Computed values

With r2SCAN, we obtain for Sr6MgIn (I4/mmm) a mean Bader charge (Sr) of 0.64 e, a mean Bader charge (Mg) of -1.51 e and a mean Bader charge (In) of -2.30 e. Calculations on BaSrCa2As2O (I4mm) with HSE06 yield a density of 4.320 g/cm³, a mean distance to the nearest neighbour of 2.708 Å, a lattice constant a of 4.667 Å, a lattice constant c of 16.62 Å and a mean distance from the As site to its 9 nearest neighbours of 3.277 Å. With r2SCAN, we obtain for HfZr2As3 (#71) a band centre from the Fermi level (filled shells, As 4p) of -4.22 eV. With r2SCAN, we obtain for PdIn8Sn2 (#12) a permittivity at 633 nm (ε1) of -30 and a permittivity at 633 nm (ε2) of 28. With r2SCAN+rVV10, we obtain for Nb22S36F7 (#8) a density of 3.73 g/cm³, an energy above competing phases of 47 meV/atom and a cohesive energy of 5.62 eV/atom. Calculations on La4Ag2Au5 (#10) with r2SCAN yield a states at the Fermi level per eV per atom of its element (La 5d) of 1.08, a states at the Fermi level per eV per atom of its element (La 4f) of 0.14, a states at the Fermi level per eV per atom of its element (Ag 4d) of 0.042 and a states at the Fermi level per eV per atom of its element (Au 5d) of 0.057. With PBEsol, we obtain for the MgPt3Sn5 (051) surface (#44) a surface energy of 0.8 J/m2. With r2SCAN, we obtain for a neutral Li-site vacancy in lithium hexafluororhodate(IV) (Li2RhF6) (#136) (lithium chemical potential at its upper limit) a unrelaxed formation energy of 6.17 eV and a change of net moment of 1 μB. With r2SCAN with spin–orbit coupling, we obtain for positive charge carriers (holes) in bradleyite (Na3Mg(CO3)(PO4)) (remark: The holes are so heavy that they may hop rather than move in bands, which the calculation assumes) a highest power factor over relaxation time (300 K) of 7.2 ×10¹⁰ W/(m K² s), a highest power factor over relaxation time (600 K) of 7.5 ×10¹⁰ W/(m K² s) and a highest power factor over relaxation time (900 K) of 7.6 ×10¹⁰ W/(m K² s). With PBEsol, we obtain for Nb3Ru (#225) an electron-phonon coupling constant λ of 0.272 and an electrons' mean free path at 300 K of 12.40 nm. Calculations on SrAl2GeO6 (C2/c) with r2SCAN (remark: without LO-TO splitting) yield a highest zone-center phonon frequency of 928 cm-1. With r2SCAN+rVV10 with HSE06 band edges, we obtain for the cubic InSb(100)/tetragonal Mg2NF(001) heterointerface a valence offset (film less substrate) of 1.87 eV and a conduction offset (film less substrate) of -1.71 eV. With SevenNet-l3i5 (machine-learned potential), we obtain for HfV3N2 (#38) (constrained to the HfZr3N2 lattice) (remark: without LO-TO splitting) a highest zone-center phonon frequency of 585 cm-1. Calculations on As vacancy in CaAl2Si2-type BaMg2As2 (P-3m1) with r2SCAN+rVV10 with HSE06 band edges (remark: further charges may be stable) yield an emission width at 300 K (electron capture at charge +2) of 0.33 eV. With r2SCAN+rVV10, we obtain for Bi4Se3S3 (#160) a formation energy of -0.4 eV/atom. With r2SCAN, we obtain for K2LiPt2O6 (#12) a quadrupole coupling size (Li) of 0.064 MHz and a highest NQR line (Li) of 0.036 MHz. Calculations on TiMnIrZn (#216) with r2SCAN yield a site moments (Ti) of -0.32 μB, a site moments (Mn) of 3.82 μB and a site moments (Ir) of 0.28 μB. With r2SCAN, we obtain for cubic Laves phase LaAl2 (Fd-3m) a volume of 22 Å³/atom. Calculations on YScMg (Cmcm) with r2SCAN yield a log moment slope with log volume of 0.11 and a hydrostatic bulk modulus of 47.0 GPa. With r2SCAN, we obtain for 193Ir Mössbauer spectroscopy of Co2Rh2IrPt2 (#12) an isomer shift against Ir metal (Ir) of 0.52 mm/s. Calculations on KSr3Cu4Cl12 (#155) with r2SCAN+U+rVV10 yield a field gradient Vzz (K) of -0.10 ×10²¹ V/m², a field gradient's asymmetry (K) of 0.00, a quadrupole coupling size (K) of 0.152 MHz, a highest NQR line (K) of 0.076 MHz, a field gradient Vzz (Sr) of 2.05 ×10²¹ V/m² and a field gradient's asymmetry (Sr) of 0.93. Calculations on Dy2Co7B3 (P6/mmm) with r2SCAN yield a mean Bader charge (Dy) of 1.52 e, a mean Bader charge (Co) of -0.22 e and a mean Bader charge (B) of -0.49 e. Calculations on LaIr2GeSi (#107) with r2SCAN yield a shear modulus of 98.5 GPa, a Young's modulus of 242 GPa, a Poisson ratio of 0.23, a density of 11.4 g/cm³, a hydrostatic bulk modulus of 145 GPa and a universal anisotropy index of 0.31. Calculations on Ti2VPtC (#123) with r2SCAN yield a largest spin moment within a sphere of 0.99 μB. With PBEsol, we obtain for Ir2CuAgAl4 (C222) an elastic Debye temperature of 431.3 K. Calculations on free carriers (electrons) in barium hexafluorotitanate (BaTiF6) (#166) with r2SCAN with spin–orbit coupling (remark: The electrons are so heavy that they may hop rather than move in bands, which the calculation assumes) yield a Seebeck coefficient at 900 K (doping 1e+18 per cm³) of -880 μV/K, a Seebeck coefficient at 900 K (doping 1e+19 per cm³) of -681 μV/K, a Seebeck coefficient at 900 K (doping 1e+20 per cm³) of -483 μV/K and a Seebeck coefficient at 900 K (doping 1e+21 per cm³) of -283 μV/K. With r2SCAN, we obtain for Na2Cr2US6 (#12) an energy above hull of 21 meV/atom, a cohesive energy of 4.34 eV/atom, a density of 4.14 g/cm³ and a formation energy with spin-orbit coupling of -1.402 eV/atom. Calculations on positive charge carriers (holes) in CdZnTe2 (#8) with HSE06 with spin–orbit coupling yield a Seebeck coefficient at 300 K (doping 1e+18 per cm³) of 432 μV/K, a Seebeck coefficient at 300 K (doping 1e+19 per cm³) of 249 μV/K, a Seebeck coefficient at 300 K (doping 1e+20 per cm³) of 104 μV/K and a Seebeck coefficient at 300 K (doping 1e+21 per cm³) of 29 μV/K. With r2SCAN with spin–orbit coupling, we obtain for Y2InCl7 (#62) a r2SCAN gap with the coupling of 4.03 eV. In experiments on Al2Se3 (α), the band gap is 3.1 eV. Calculations on Al2Se3 (R-3) with sX-LDA yield a calculated band gap of 1.6 eV. Calculations on the (100) surface of Ag2NiMnO4 (P2/m) with r2SCAN+U (remark: may be polar) yield a surface energy of 1.0 J/m2. With r2SCAN+rVV10, we obtain for SrCaAgBi (#216) (remark: without LO-TO splitting) a highest zone-center phonon frequency of 147 cm-1.